Computed values

[G₀W₀@HSE06] YMoO3 in Pnma: spin-conserving E_g^dir (G0W0/HSE06) = 3.21 eV, exchange splitting of the conduction band minimum from G0W0 on top of HSE06 = 0.00 eV, G0W0 quasiparticle band gap with an HSE06 starting point = 3.21 eV, energy separation between spin-up and spin-down valence band maxima from one-shot GW on HSE06 = 0.00 eV